At the r²SCAN level, WSc3C4 (#71) shows a ρ_calc of 6.39 g cm⁻³, an E_coh per atom of 6.77 eV per atom and an electronic DOS g(EF) of 0.44 per eV per atom. At the r²SCAN+rVV10 level, KInZr2O6 (R-3) shows a ρ_calc of 4.17 g cm⁻³, a signed distance to the hull of all other phases (positive above) of 154 meV/atom and an E_coh per atom of 6.14 eV per atom.